Simulation summary

## Fm-3m NiSi2(110) on P4/mmm MnIr(112)
r2SCAN+rVV10 results
work of separation: 3.73 J/m²
shortest distance across: 2.43 Å
contact potential: 0.38 eV

## tetragonal AlInP2(112) [zincblende (110)] covered by orthorhombic Cr3C2(001)
r2SCAN+rVV10 results
remark: this method failed a lab check: work of separation
work of separation: 2.41 J/m²

## Fm-3m Co2MnSi(110) on P4/mmm MnPt(110)
r2SCAN+rVV10 results
work of separation: 4.07 J/m²
shortest distance across: 2.33 Å
contact potential: 0.20 eV

## Al3Sc(111) on C-ended WC(0001) (tungsten carbide structure)
r2SCAN+rVV10 results
remark: this method failed its lab check
work of separation: 6.58 J/m²
work of adhesion (at most twice the metal's surface energy): 3.00 J/m²
contact angle: 0 degrees

## cubic InAs(111)A covered by rhombohedral Sb(0001)
r2SCAN+rVV10 results
remark: this method failed a lab check: work of separation
work of separation: 0.500 J/m²

## P4132 Nb3Al2C(100) on Fm-3m Ni(100)
r2SCAN+rVV10 results
work of separation: 4.63 J/m²
shortest distance across: 1.92 Å
contact potential: -0.94 eV

## TeO2(100) (paratellurite type) covered by Au(001)
r2SCAN+rVV10 results
remark: this method failed a lab check: a work of adhesion's change between two substrates
work of separation: 0.44 J/m²
work of adhesion (at most twice the metal's surface energy): 0.44 J/m²
contact angle: 133 degrees

## trirutile MgSb2O6(100) covered by scheelite ZrGeO4(001)
r2SCAN+rVV10 results
work of separation: 0.53 J/m²
shortest distance across: 2.15 Å
interface dipole: -0.34 eV